{"formula": "CrFCl2", "sg": "Immm", "case": "-1% biaxial strain in the (001) plane", "xc": "DD-r2SCANH", "largest atomic spin magnetic moment [Bohr magnetons]": 2.941}